| Crystal | Space group | System | Theory | Result |
|---|---|---|---|---|
| KLaZr₂O₆ | P4/mmm | - | MACE-MPA-0 (machine-learned potential) | lowest q = 0 optical phonon frequency ν_opt (minus sign if imaginary) -96.07 cm-1 |
| Ba₂LuAuO₆ | Fm3̄m | - | DFT-PBEsol | lowest q = 0 optical phonon frequency ν_opt (minus sign if imaginary) 49.68 cm-1; one-third of the trace of the high-frequency dielectric tensor 6.467; orientation-averaged phonon thermal conductivity at room temperature 4.723 W m-1 K-1; directionally averaged lattice thermal conductivity at room temperature without isotope scattering 4.734 W m-1 K-1; long-wavelength refractive index n∞ averaged over polarisation directions 2.543; signed birefringence (nε − nω) 0.000 |
| TiRu₄Al₃ | I4/mmm | - | HSEsol | lowest q = 0 optical phonon frequency ν_opt (minus sign if imaginary) 160.5 cm-1 |
| AgCuCdSiTe₄ | I4̄ | - | DFT-r2SCAN | lowest q = 0 optical phonon frequency ν_opt (minus sign if imaginary) 34.84 cm-1 |
| ZrMo4 | R-3m | - | DFT-PBEsol | lowest q = 0 optical phonon frequency ν_opt (minus sign if imaginary) 191.3 cm-1 |
| MgY2ScO | P4/mmm | - | DFT-r2SCAN | lowest q = 0 optical phonon frequency ν_opt (minus sign if imaginary) 116.6 cm-1 |
| InGa3Te3Se | P3m1 | +1.5% biaxial strain in the (0001) plane | PET-OMat-S+D3(BJ) (machine-learned potential) | lowest q = 0 optical phonon frequency ν_opt (minus sign if imaginary) 19.34 cm-1 |
| ScRuNiGa | F4̄3m | - | DFT-PBEsol | lowest q = 0 optical phonon frequency ν_opt (minus sign if imaginary) 186.0 cm-1 |